[the study of doping limits (r2SCAN, against HSE06's band edges)] Si2BP (I-42d): n-type doping limit below the conduction-band bottom = -0.83 eV, p-type doping limit above the valence-band top = 0.12 eV, higher doping limit = 0.12 eV
[the study of doping limits (r2SCAN+rVV10, against HSE06's band edges)] Cu2HgSiTe2Se2 (Fmm2, No. 42): n-type doping limit below the conduction-band bottom = 0.18 eV, p-type doping limit above the valence-band top = -0.08 eV, lower doping limit = -0.08 eV
[the study of doping limits (r2SCAN, against HSE06's band edges)] orthorhombic magnesium germanium nitride (Pna21, No. 33): n-type doping limit below the conduction-band bottom = 0.73 eV, p-type doping limit above the valence-band top = 1.15 eV, higher doping limit = 1.15 eV